BaSr3AsSe2I in Pm by HSE06 hybrid DFT → volume of the conventional unit cell (Z = 1) 276.0 Å³
Hg2CdZnTe4 in I-4 by PET-OMAD-S (machine-learned potential) → volume of the conventional unit cell 523.7 Å³, number of formula units Z 2
Pb2CuMgO4 in P4/mmm by r2SCAN meta-GGA → volume of the conventional unit cell (8 atoms) 128.4 Å³, volume per atom 16.05 Å³
Ni5Al3 in Pbam by r2SCAN meta-GGA → volume of the conventional unit cell (16 atoms) 181.4 Å³, volume per atom 11.34 Å³